Computed values

Compound	Symmetry	Method	Result	experiment
4H-SiC	P63mc	DFT-PBE	density 3.17 g/cm³; energy above competing phases -204 meV/atom; cohesive energy 6.41 eV/atom	density = 3.2 g/cm³ (4-layer polytype, ceramic, sintered, mixed 4H/6H, powder with 1.69 wt% O); SiC (phase not stated): cohesive energy = 295 kcal/mol (four-coordinate structure)
NaP	P21/c	DFT-PBE	density 2.11 g/cm³; energy above competing phases -18 meV/atom; cohesive energy 2.69 eV/atom	-
VCrO3	R3c	r2SCAN+U	density 5.05 g/cm³; energy above competing phases 3 meV/atom	-
TaK2SbO6	Fm-3m	DFT-r2SCAN	density 6.31 g/cm³; energy above competing phases 13 meV/atom; cohesive energy 5.27 eV/atom	-
GeSi2	P3m1	DFT-PBEsol	density 3.421 g/cm³; mean distance to the nearest neighbour 2.373 Å; lattice constant a 3.893 Å; lattice constant c 9.525 Å; mean distance from the Ge site to its 4 nearest neighbours 2.392 Å	-
demicheleite-(Cl) (BiSCl)	-	r2SCAN+rVV10	density 5.95 g/cm³; energy above competing phases -36 meV/atom; cohesive energy 3.14 eV/atom	density = 6.04 g/cm³ (298 K, X-ray)
Na7Mn2Cl8F3	Pmm2	r2SCAN+U	density 2.41 g/cm³; energy above competing phases 38 meV/atom	-
BiAgBa	P63/mmc	DFT-r2SCAN	density 7.50 g/cm³; energy above competing phases -69 meV/atom; cohesive energy 3.19 eV/atom; states at Fermi level 0.00 per eV per atom	-
Eu3Si2Se6	C2/m	r2SCAN+rVV10	density 5.04 g/cm³; energy above competing phases 101 meV/atom; cohesive energy 4.45 eV/atom	-
Sb2Si2O7	P-3m1	r2SCAN+rVV10	density 3.60 g/cm³; energy above competing phases 136 meV/atom; cohesive energy 5.39 eV/atom	-
MgPt7	Fm-3m	DFT-r2SCAN	density 18.96 g/cm³; energy above competing phases -18 meV/atom; cohesive energy 5.53 eV/atom; states at Fermi level 1.14 per eV per atom	-
Li2TiO3	C2/c	r2SCAN+U	density 3.52 g/cm³; energy above competing phases 5 meV/atom	Li2TiO3 (β, C2/c): density = 3.413 g/cm³ (ceramic, biphasic sample, nominal 20 mol% Li2TiO3 in Li4SiO4, XRD Rietveld refinement)
TaAcO4	Cmc21	DFT-r2SCAN	density 9.18 g/cm³; energy above competing phases -86 meV/atom; cohesive energy 7.34 eV/atom	-
ZnCoSe2O6	Pnn2	r2SCAN+U	density 3.88 g/cm³; energy above competing phases 71 meV/atom	-
half-Heusler MgLiSb	-	DFT-r2SCAN	density 3.48 g/cm³; cohesive energy 2.65 eV/atom	-
ThGeTe	P4/nmm	DFT-r2SCAN	density 8.67 g/cm³; cohesive energy 5.13 eV/atom; states at Fermi level 0.21 per eV per atom	ThGeTe (tetragonal): density = 8.97 g/cm³ (powder, X-ray density)